In3Pt2Sc3 in P-62m, No. 189 by DFT (r2SCAN) → shear modulus 46.9 GPa, elastic modulus (E) 122 GPa, Poisson's ratio (μ) 0.30, ρ 8.92 g/cm³, bulk modulus (K) 101 GPa, universal elastic anisotropy index 0.26
CaHf(BO3)2 in R-3, holes by r2SCAN + spin-orbit coupling → peak thermoelectric power factor per relaxation time at room temperature 20 ×10¹⁰ W/(m K² s), peak thermoelectric power factor per relaxation time at 600 K 32 ×10¹⁰ W/(m K² s), peak thermoelectric power factor per relaxation time at 900 K 34 ×10¹⁰ W/(m K² s)
Nb8NiPTe8 in Pba2, No. 32 by r2SCAN+rVV10 → ρ 6.60 g/cm³, E_compound − E_competing phases -17 meV/atom, E_coh 5.23 eV per atom, density of states at the Fermi energy 0.50 per eV per atom
Ho2Mo3Si4 in P21/c by DFT (r2SCAN) → CIE 1976 lightness 75, a* value 0.00, colour coordinate b* 1, colour coordinate C* (CIELAB) 1
Sn2CaS3 in I4/mmm, No. 139 by PET-OMAD-S (machine-learned potential) → E_form -1.04 eV per atom
CaLa2Pt4Ga3 in P-4m2 by DFT (r2SCAN) → E_form -1.01 eV per atom
V5Si3(110) grown on PbI2(0001) [4H polytype] by r2SCAN+rVV10 (remark: this method failed a lab check: work of separation) → work per unit area to separate the interface into two free surfaces 1.31 J/m^2
Ga2Zn5Y in Immm, No. 71 by DFT (r2SCAN) → wavelength at the reflectance minimum 580 nm, R_min at the reflectivity dip 58 %
ZnLa2S4 in P2_1/m, No. 11 by DFT (r2SCAN) → E_form -2.00 eV per atom
NiAgPd2In2 in P3m1 by DFT (LDA) → average DOS within approximately ±0.2 eV of the Fermi level 0.441 states/eV per atom
Cr2Li5N5 in P-1, No. 2 by DFT (r2SCAN) → average QTAIM charge of Li 0.88 e, average QTAIM charge of Cr 1.68 e, average QTAIM charge of N -1.55 e
GaGeMoO6 in P4_2nm, No. 102 by r2SCAN+U → shear modulus 131 GPa, elastic modulus (E) 333 GPa, Poisson's ratio (μ) 0.27, ρ 6.10 g/cm³, bulk modulus (K) 244 GPa, universal elastic anisotropy index 0.87